Compound	Case	Functional	Remark	E_form (EF at midgap) [eV]
stannite-type copper zinc silicon sulfide	Zn(Si), in the growth that favours it most	r2SCAN with HSE06 band edges	further charges may be stable	0.77